Calculated properties

formula & symmetry & method & result \\
\hline
Li5AlCl8 & Cmmm & DFT-r2SCAN & electric field gradient Vzz at Al 0.36 ×10²¹ V/m²; EFG asymmetry (Al) 0.16; modulus of the aluminum nuclear quadrupole coupling e²Qq/h 1.29 MHz; maximum aluminum nuclear quadrupole resonance (NQR) frequency 0.384 MHz \\
cotunnite-type stannous chloride & - & r2SCAN and r2SCAN+rVV10 & static dielectric constant 59.2 \\